formula, space group, theory, total magnetic moment per formula unit [μB]
rhombohedral FeI12La6Na, R-3, r2SCAN+rVV10, 0.00
Ba3HfTi2O9, Cm, r²SCAN, 0.00
tetragonal BiHgSbSr, I4/mmm, r2SCAN+rVV10, 0.00
monoclinic sodium iridate (Na2IrO3), C2/m, LAK, 1.00